{"formula": "rutile germanium oxide", "sg": "P42/mnm", "case": "(001)-plane biaxial strain: +1.5%", "xc": "HSE06@PBE", "calculated E_g [eV]": 3.3, "experimental value": "unstrained GeO2 (rutile, P42/mnm): band gap 4.68 eV"}
{"formula": "triclinic C2N4Cl4", "sg": "P-1", "xc": "hybrid DFT (HSE06)", "calculated E_g [eV]": 2.9}
{"formula": "cubic BaZrO3", "sg": "Pm-3m", "xc": "GW (G₀W₀@LDA)", "calculated E_g [eV]": 4.8, "experimental value": "band gap 5.3 eV (cubic perovskite)"}
{"formula": "orthorhombic AgRb2P", "sg": "Cmcm", "xc": "r2SCAN+rVV10", "calculated E_g [eV]": 1.4}
{"formula": "half-Heusler titanium cobalt antimonide", "case": "(001)-plane biaxial strain: +2.4%", "xc": "GW (G₀W₀@PBE)", "calculated E_g [eV]": 1.3}
{"formula": "zinc-blende beryllium monosulfide", "sg": "F-43m", "xc": "GW (G₀W₀@PBE)", "calculated E_g [eV]": 4.3, "experimental value": "band gap 5.5 eV"}
{"formula": "rhombohedral ZrGeC2", "sg": "R3m", "xc": "HSE06@PBE", "calculated E_g [eV]": 2.0}
{"formula": "trigonal CdSb2Po2Br4", "sg": "P3m1", "xc": "HSE06+D3", "calculated E_g [eV]": 1.0}
{"formula": "rhombohedral CdPbSe2", "sg": "R-3m", "xc": "DFT (LDA)", "calculated E_g [eV]": 0.2}
{"formula": "rhombohedral AlPSe3", "sg": "R-3", "case": "with the lattice vectors of FePSe3", "xc": "vdW-DF-cx", "calculated E_g [eV]": 0.0}
{"formula": "orthorhombic CN2S2Cl2", "sg": "Pbca", "xc": "r2SCAN+D4", "calculated E_g [eV]": 1.3}
{"formula": "cubic double perovskite MnSr2TeO6", "xc": "DFT (r2SCAN)", "calculated E_g [eV]": 0.6}
{"formula": "rhombohedral AlBAs2", "sg": "R3m", "xc": "HSE03", "calculated E_g [eV]": 0.9}
{"formula": "trigonal caesium aluminium molybdate", "sg": "P-3m1", "xc": "hybrid DFT (HSE06)", "calculated E_g [eV]": 5.4}
{"formula": "trigonal FeLiRb2F6", "sg": "P-3m1", "xc": "r2SCAN+U", "calculated E_g [eV]": 3.9}
{"formula": "V4O9", "sg": "Cm", "xc": "hybrid DFT (HSE06)", "calculated E_g [eV]": 0.4}